Computed values

compound	symmetry	theory	cell volume [Å³]	number of formula units Z	volume per atom [Å³]
IrCu$_{7}$	#123	PET-OMAD-S (machine-learned potential)	93.84	1	11.73